Sc₂AlN₃ (space group I4/mmm, no. 139) / vdW-DF-C09 / unit cell volume (Z = 2): 125.2 Å³
Pd₄Ga₃Ge (space group R3, no. 146) / MACE-MPA-0 (machine-learned potential) / volume of the unit cell (hexagonal axes, Z = 3): 366.2 Å³
HfPdSi (space group P-6m2) / LDA / unit-cell volume (3 atoms): 46.81 Å³
Nb₄ZnC₃ (space group P6₃/mmc, no. 194) / r²SCAN / cell volume V (16 atoms): 205.9 Å³
YTi₂InC (space group P4/mmm, no. 123) / HSE06 / volume of the conventional unit cell: 88.16 Å³ / number of formula units Z: 1
MgV2P2O10 (space group C2/m) / PET-OMat-S (machine-learned potential) / cell volume: 365.2 Å³ / number of atoms in the cell: 30
MnFe₂Al (space group F4̄3m, no. 216) / r²SCAN (remark: not the ground state) / conventional cell volume (Z = 4): 200.9 Å³
TiGeO₄ (space group Cmmm, no. 65) / r²SCAN / conventional cell volume (12 atoms): 119.2 Å³ / volume per atom: 9.929 Å³
chromium germanium carbide MAX phase / LAK / conventional cell volume (Z = 2): 100.1 Å³
In₃GaAs₂Sb₂ (space group P4̄m2, no. 115) / PET-OMAD-S (machine-learned potential) / volume of the unit cell: 238.9 Å³ / number of formula units Z: 1
cobaltous carbonate (CoCO₃) (space group R3̄c, no. 167) / PBEsol (remark: not the ground state) / unit cell volume (hexagonal axes): 268.6 Å³ / number of atoms in the cell: 30 / volume per atom: 8.954 Å³
InSnI3 (space group C2/m) / MACE-MPA-0+D3(BJ) (machine-learned potential) / volume of the unit cell (20 atoms): 786.7 Å³ / volume per atom: 39.33 Å³
Zr4GaSi (space group I422) / r²SCAN / cell volume: 238.5 Å³ / number of formula units Z: 2
CoCu₃ (space group R3̄m, no. 166) / PBEsol / unit cell volume (hexagonal axes): 133.0 Å³ / number of atoms in the cell: 12
PdGaO2 (space group P63/mmc) / r²SCAN / unit cell volume: 90.24 Å³ / number of atoms in the cell: 8
Zn₂SSe (space group P3m1, no. 156) / LDA / unit cell volume: 82.56 Å³ / number of formula units Z: 1